Simulation summary

Within r²SCAN, Zr$_{10}$In$_{3}$Bi$_{3}$ [P-62m, No. 189] is found to have a conventional cell volume (16 atoms) of 373.4 Å³. CsCl-type LuIr was studied in r²SCAN, where its unit cell volume (2 atoms) equals 37.10 Å³. Ni$_{2}$ZnSnPb$_{3}$ [Cm, No. 8] was studied in HISS, where its conventional cell volume equals 292.8 Å³ and its number of atoms in the cell equals 14. Within LDA, double perovskite Sr$_{2}$CoNbO$_{6}$ [Fm-3m, No. 225] is found to have a unit-cell volume (Z = 4) of 446.2 Å³ and a volume per atom of 11.15 Å³. ordered SrZr$_{0.5}$Ti$_{0.5}$O$_{3}$ [P4/mbm, No. 127] was studied in rigid-ion Morse (force field), where its unit cell volume (20 atoms) equals 262.2 Å³. Within SCAN, MgO [Fm-3m] is found to have a unit cell volume (8 atoms) of 74.27 Å³. LaGaAl [P-6m2, No. 187] was studied in r²SCAN, where its unit cell volume (Z = 1) equals 74.10 Å³ and its volume per atom equals 24.70 Å³. BaTm$_{2}$CuO$_{5}$ [Pnma, No. 62] was studied in r²SCAN, where its unit cell volume (36 atoms) equals 473.0 Å³ and its volume per atom equals 13.14 Å³. Within r²SCAN+rVV10, Ra$_{3}$B$_{2}$Se$_{6}$ [R-3c, No. 167] is found to have a cell volume (hexagonal axes) of 2081 Å³, a number of formula units Z of 6 and a volume per atom of 31.53 Å³. Within r²SCAN, YNi$_{6}$B$_{4}$ [P-6m2, No. 187] is found to have a unit-cell volume of 106.9 Å³, a number of atoms in the cell of 11 and a volume per atom of 9.720 Å³. Within r²SCAN, HfZnPN [R-3m, No. 166] is found to have a volume of the unit cell (hexagonal axes, 24 atoms) of 356.6 Å³. Within PBEsol, V2WMo [Fm-3m] is found to have a volume of the unit cell of 224.9 Å³, a number of formula units Z of 4 and a volume per atom of 14.06 Å³. In$_{2}$Al$_{3}$GaAs$_{4}$Sb$_{2}$ [P1, No. 1] was studied in r²SCAN, where its conventional cell volume (Z = 1) equals 319.4 Å³. Within PBEsol, MgGaPd$_{2}$ [Fm-3m, No. 225] is found to have a unit cell volume of 235.3 Å³ and a number of atoms in the cell of 16. Within r²SCAN, CrB-type calcium monosilicide is found to have a unit cell volume of 189.6 Å³, a number of formula units Z of 4 and a volume per atom of 23.70 Å³. Within r²SCAN, Cs3GdSc2O6 [C2/m] is found to have a cell volume of 409.9 Å³ and a number of atoms in the cell of 24. Within r²SCAN, HgZn3S3Se [R3m] is found to have a conventional cell volume (hexagonal axes) of 524.1 Å³ and a number of formula units Z of 3. CdIn$_{4}$Sb$_{4}$S [R3m, No. 160] was studied in PET-OMat-S (machine-learned potential), where its unit cell volume (hexagonal axes, 30 atoms) equals 1040 Å³ and its volume per atom equals 34.68 Å³. ZnAlGeN3 [C2221] was studied in r²SCAN, where its unit cell volume equals 264.5 Å³ and its number of formula units Z equals 4. Within r²SCAN, double perovskite strontium aluminum tantalate is found to have a conventional cell volume (Z = 4) of 472.2 Å³. Mn3AuN (manganese gold nitride) [Pm-3m, No. 221] was studied in r²SCAN (remark: not the ground state), where its volume of the conventional unit cell (Z = 1) equals 64.94 Å³. Within CHGNet 0.3.0 (machine-learned potential), rock salt zinc monosulfide is found to have a volume of the conventional unit cell of 133.8 Å³ and a number of formula units Z of 4. Na3Ag2F5 [R-3m] was studied in SevenNet-l3i5 (machine-learned potential), where its unit cell volume (hexagonal axes) equals 420.4 Å³ and its number of formula units Z equals 3. Within r²SCAN, Sc$_{4}$IrCu$_{2}$In [R-3m, No. 166] is found to have a unit cell volume (hexagonal axes, 24 atoms) of 438.1 Å³ and a volume per atom of 18.25 Å³.